Computed values

| crystal | space group | system | method | remark | result | lab value |
|---|---|---|---|---|---|---|
| GaRhSe$_3$ | P2$_1$/m | - | HSE06 | - | calculated band gap 1.44 eV | - |
| CsNBr | P-3m1 | - | r²SCAN+rVV10 | - | quadrupole coupling size (N) 5.64 MHz; highest NQR line (N) 4.23 MHz; field gradient Vzz (Br) 0.54 ×10²¹ V/m²; field gradient's asymmetry (Br) 0.00; quadrupole coupling size (Br) 4.01 MHz; highest NQR line (Br) 2.01 MHz | - |
| Y3RuO6 | R-3 | - | r²SCAN | - | shear modulus 81.4 GPa; Young's modulus 211 GPa; Poisson ratio 0.30; density 5.92 g/cm³; hydrostatic bulk modulus 168 GPa; universal anisotropy index 0.23 | - |
| HfS$_2$ | R-3m | - | r²SCAN and r²SCAN+rVV10 | - | static permittivity 25.5 | HfS2 (CdI2 type, P-3m1): static permittivity 23.1 (in the basal plane, 298 K, infrared reflectance) |
| Cd$_2$SnSiP$_4$ | I-4 | - | r²SCAN | - | electronic permittivity 10.1; ionic permittivity 2.78; refractive index 3.18; birefringence 0.005; reflectance below the gap 0.272; electronic polarisability 33.5 Å³ per formula unit | - |
| K$_2$LiMnH$_6$ | P-3m1 | - | r²SCAN | - | magnetisation 0.17 T | - |
| CaGeS$_2$ | Fd-3m | - | mBJ | - | mean electron mass 0.44 electron masses | - |
| Rb$_3$TlV$_2$O$_8$ | P-3m1 | - | r²SCAN + spin-orbit coupling | - | valence spin splitting 0.00 meV; valence spin splitting coefficient α 0.00 eV Å; conduction spin splitting 0.00 meV; conduction spin splitting coefficient α 0.00 eV Å | - |
| PbMoCl6 | C2/c | - | r²SCAN+U+rVV10 | - | distance to the next valence band of its spin 0.10 eV | - |
| Nb2MnPd | P4/mmm | - | r²SCAN + spin-orbit coupling | - | orbital moments (spins along c, Nb) 0.003 μB; orbital moments (spins along a, Nb) 0.000 μB | - |
| SrHfPt | P4/nmm | - | r²SCAN | - | field gradient Vzz (Sr) -2.46 ×10²¹ V/m²; field gradient's asymmetry (Sr) 0.00; quadrupole coupling size (Sr) 18.2 MHz; highest NQR line (Sr) 3.03 MHz; field gradient's asymmetry (Hf) 0.00 | - |
| La$_3$AgGa$_3$Ge$_2$ | P-62m | - | r²SCAN | - | electrons per atom (filled shells, Ga 4s) 1.2; band centre from the Fermi level (filled shells, Ga 4s) -6.06 eV; electrons per atom (filled shells, Ga 4p) 2.0; band centre from the Fermi level (filled shells, Ga 4p) -2.74 eV; electrons per atom (filled shells, Ge 4s) 1.3; band centre from the Fermi level (filled shells, Ge 4s) -8.30 eV | - |
| C12H15ClFN | P21 | - | r²SCAN+rVV10 | - | energy above hull 219 meV/atom; cohesive energy 4.63 eV/atom; density 1.30 g/cm³ | - |
| Tb$_3$CuSnS$_7$ | P6$_3$ | evaluated at temperature T = 600 K | r²SCAN | - | frequency below which heat is carried (50%) 33 cm-1; frequency below which heat is carried (90%) 85 cm-1 | - |
| Zn$_2$InGa$_2$(001) surface | I4/mmm | terminated by a half layer of In over Zn | r²SCAN | - | tensile surface stress averaged over directions 1.0 N/m | - |
| Mg$_3$Fe$_2$O$_7$ | Cmc2$_1$ | - | r²SCAN+U shifted to the HSE06 gap | - | refractive index at long wavelengths 2.70; electronic permittivity 7.31; refractive index at 589 nm 4.04; birefringence at long wavelengths 0.197; birefringence at 589 nm 1.980; onset of direct absorption at 1 per μm 1.81 eV | - |
| ScNi$_3$ | R-3m | - | r²SCAN | - | net moment 0.17 μB per atom | - |
| C$_8$H$_{12}$N$_{12}$ | P2$_1$/c | - | r²SCAN+rVV10 | - | hole mass (at 8° from c) 46 m_e | - |
| Ba$_2$Mg$_{12}$Al$_5$ | R-3m | - | r²SCAN | - | permittivity at 633 nm (ε1) -22; permittivity at 633 nm (ε2) 26 | - |
| NaTlCa2Cl6 | R3 | - | r²SCAN+rVV10 | - | electron mass (in the ab plane) 1.3 m_e; electron mass (along c) 0.65 m_e | - |
| AcSbOS$_2$ | P4/nmm | - | r²SCAN+rVV10 | - | energy above hull 16 meV/atom; cohesive energy 5.01 eV/atom; density 6.20 g/cm³; formation energy with spin-orbit coupling -1.879 eV/atom | - |
| Na$_5$OI$_2$Br | Immm | - | r²SCAN+rVV10 | - | electron mass (along c) 0.32 m_e; electron mass (along a) 0.35 m_e; electron mass (along b) 0.37 m_e | - |
| GdPd$_2$Ge | Pnma | - | r²SCAN | - | nearest neighbours (Pd–Ge) 2.52 Å; nearest neighbours (Gd–Ge) 3.03 Å | - |
| Li2TiGeO5 | P4/nmm | - | r²SCAN | - | nearest neighbours (Ti–O) 1.70 Å; nearest neighbours (Ge–O) 1.75 Å; nearest neighbours (Li–O) 2.04 Å | - |
| HfRuIrAl | F-43m | - | HSE06 | - | lowest optical phonon at the zone centre (negative if imaginary) 179.8 cm⁻¹ | - |
| Na$_6$SnCl$_8$ | Fm-3m | - | r²SCAN+rVV10 | - | isochoric specific heat at 298 K 0.664 J/(g K) | - |
| F as an interstitial at the interface of PtSi(001) on Si(001) | - | 0.84×10¹⁴ per cm² | HSE06 | another sort of site lies lower; an idealized interface; the same calculation in r2SCAN failed its lab check | segregation energy (from the interior of Si) -1.88 eV; segregation energy (from the interior of PtSi) -2.80 eV; partition energy (inside PtSi less inside Si) 0.92 eV; shift of the electron barrier (doped less clean) -0.07 eV | - |
| Re2SSeTe2 | R3m | - | rVV10 | - | net moment 0.22 μB per atom | - |
| NaGaSnP2 | P63mc | temperature: 300 | r²SCAN+rVV10 | - | lattice thermal conductivity in its best direction at 300 K by the Boltzmann equation in r2SCAN 7.27 W/(m K); mean lattice thermal conductivity with one isotope of each element at 300 K by the Boltzmann equation in r2SCAN 5.60 W/(m K); share of the heat-carrying phonons' scattering that is by four-phonon collisions at 300 K by the Boltzmann equation in r2SCAN 12.3 %; free path beyond which half of the heat is carried at 300 K by the Boltzmann equation in r2SCAN 31.4 nm; lattice thermal conductivity along a at 300 K by the Boltzmann equation in r2SCAN 7.27 W/(m K); lattice thermal conductivity along b at 300 K by the Boltzmann equation in r2SCAN 7.27 W/(m K) | - |
| Rb$_2$Sc$_2$Bi$_2$S | I4/mmm | - | r²SCAN+rVV10 | - | states at Fermi level with spin-orbit coupling 0.06 per eV per atom | - |
| CsTmZnSe3 | Cmcm | N on Se's site, site 4c at 0 0.95 0.25 | r²SCAN+rVV10 with HSE06 band edges | further charges may be stable | unpaired electrons (charge 0) 1; unpaired electrons (charge -1) 0.00 | - |
| Ag2Al2Te3Se | C2 | - | r²SCAN+rVV10 | - | electron density of states mass 0.16 m_e; effective density of conduction states at 300 K 1.5e+18 per cm³; distance to the next conduction band 0.70 eV; hole mass 0.54 m_e; hole density of states mass 0.64 m_e; effective density of valence states at 300 K 1.3e+19 per cm³ | - |